formula, space group, functional, remark, result
rhombohedral Sr2YF7, "R-3, #148", r2SCAN, -, "volume of the unit cell (hexagonal axes, Z = 18) 2689 Å³"
orthorhombic ordered Mg0.75Cd0.25F2, "Pmmm, #47", SevenNet-l3i5 (machine-learned potential), -, cell volume V 151.3 Å³; number of atoms in the cell 12
MgZn3Se2Te2, Pm, BEEF-vdW, -, unit cell volume (8 atoms) 223.8 Å³; volume per atom 27.98 Å³
monoclinic Ba2ZnCl6, "P21/c, #14", r2SCAN+rVV10, -, cell volume V (Z = 2) 485.8 Å³
tetragonal LiAgIn2S4, "I-4, #82", PET-OMAD-S (machine-learned potential), -, volume of the unit cell (Z = 2) 370.1 Å³
pyrite-type MgSe2, -, r2SCAN, -, unit cell volume (Z = 4) 271.2 Å³; volume per atom 22.60 Å³
trigonal BaSi2, "P-3m1, #164", TM, -, volume of the conventional unit cell 73.27 Å³; number of formula units Z 1; volume per atom 24.42 Å³
ZnGaSnSb3, Imm2, HISS, -, volume of the conventional unit cell 363.1 Å³; number of formula units Z 2
Gd2Co7-type Y2Ni7, -, r2SCAN, -, "volume of the unit cell (hexagonal axes, 54 atoms) 745.7 Å³"
triclinic B5P2AsSb2, "P1, #1", PET-MAD-S 1.6 (machine-learned potential), -, unit cell volume (10 atoms) 143.4 Å³
PtIrSi2, Pm, PBEsol, -, unit cell volume 232.1 Å³; number of formula units Z 4
rhombohedral ordered Cd0.4Zn0.6S, "R3m, #160", PBEsol, -, conventional cell volume (hexagonal axes) 639.2 Å³; number of atoms in the cell 30
hcp Hf, P63/mmc, PBEsol, doubtful, unit cell volume (2 atoms) 43.45 Å³; volume per atom 21.72 Å³
K5RbOTe2, I4mm, r2SCAN+D3(BJ)-ATM, -, unit-cell volume 601.8 Å³; number of atoms in the cell 18; volume per atom 33.43 Å³
B2 VRu, -, LDA, -, conventional cell volume (2 atoms) 25.61 Å³; volume per atom 12.81 Å³
tetragonal Cr5Ru3, "P4/mmm, #123", MACE-MPA-0 (machine-learned potential), -, cell volume V (8 atoms) 101.5 Å³
trigonal Na2ThBr6, "P-31m, #162", BEEF-vdW, -, unit-cell volume 328.0 Å³; number of atoms in the cell 9
Sc8ZnIn23, P4/mmm, r2SCAN, -, cell volume V 713.6 Å³; number of formula units Z 1
tetragonal Nb8FeRh23, "P4/mmm, #123", r2SCAN, -, cell volume (32 atoms) 461.4 Å³; volume per atom 14.42 Å³
monoclinic Ge2Bi2Te5, "Cm, #8", PBE, -, unit-cell volume 608.9 Å³; number of formula units Z 2
trigonal MgLaNi2Sb2, "P-3m1, #164", WC, -, unit-cell volume 120.0 Å³; number of formula units Z 1
rhombohedral Al5As3Sb2, "R3m, #160", PBE, -, cell volume V (hexagonal axes) 782.2 Å³; number of formula units Z 3
rhombohedral Cd5S2Se3, "R3m, #160", HSE06, -, unit cell volume (hexagonal axes) 826.5 Å³; number of formula units Z 3; volume per atom 27.55 Å³
orthorhombic Y3GaTe6, "Fdd2, #43", r2SCAN+rVV10, -, cell volume V (Z = 8) 2699 Å³
orthorhombic ScB2N3, "Cmc21, #36", SevenNet-l3i5 (machine-learned potential), -, volume of the conventional unit cell 188.9 Å³; number of formula units Z 4
ZrNi2P2, I4/mmm, PBEsol, -, volume of the conventional unit cell 127.0 Å³; number of formula units Z 2
orthorhombic TeMoO6, "Pmm2, #25", PET-MAD-S 1.6 (machine-learned potential), -, unit-cell volume (Z = 1) 109.8 Å³
cubic AgNbO3, "Fd-3m, #227", PBE, -, unit cell volume 1163 Å³; number of atoms in the cell 80
monoclinic ordered Al0.25In0.75P0.25As0.75, "Cm, #8", r2SCAN, -, unit cell volume 339.6 Å³; number of atoms in the cell 16; volume per atom 21.23 Å³
Ca2CuS3, Immm, PBEsol, -, unit cell volume (12 atoms) 242.9 Å³
orthorhombic Ag2In4BiSbSe4, "C222, #21", HSE06, -, cell volume V (24 atoms) 745.0 Å³
rhombohedral TiTaAgC, "R3m, #160", PET-MAD-S 1.6 (machine-learned potential), -, "cell volume V (hexagonal axes, 12 atoms) 172.8 Å³; volume per atom 14.40 Å³"